Within rev-vdW-DF2, GeBiSb3Te7 (P3m1) is found to have a unit cell volume of 384.6 Å³ and a number of atoms in the cell of 12.

Within EAM (force field), Ti2WMoAl12 (P4/mmm) (remark: doubtful: it relaxed to a cell whose proportions differ from the given one's by over 8%) is found to have a conventional cell volume of 270.7 Å³ and a number of formula units Z of 1.

monoclinic Cl4HgPb2 (C2/m, monoclinic) was studied in GGA-PBEsol, where its unit-cell volume equals 482.5 Å³ and its number of formula units Z equals 2.

Within r²SCAN, rhombohedral cesium hexafluorobromate (R-3, rhombohedral) is found to have a unit-cell volume (hexagonal axes, 24 atoms) of 430.6 Å³.

monoclinic As2La3SSc3 (Cm, monoclinic) was studied in optB88-vdW, where its cell volume equals 462.3 Å³ and its number of atoms in the cell equals 18.

monoclinic S2SeSn2Te (Pm, monoclinic) was studied in r2SCAN+D3(BJ), where its volume of the conventional unit cell (6 atoms) equals 157.4 Å³.

Ti3Ge (Pm-3n) was studied in PET-MAD-S 1.6 (machine-learned potential), where its unit cell volume equals 126.6 Å³ and its number of formula units Z equals 2.

K2CaPbBr6 (Fm-3m) was studied in MACE-MPA-0 (machine-learned potential), where its cell volume (Z = 4) equals 1599 Å³ and its volume per atom equals 39.98 Å³.